Computed values

linear response in r²SCAN predicts that DyNiZn (P-62m) has an electron-phonon coupling strength of 0.63.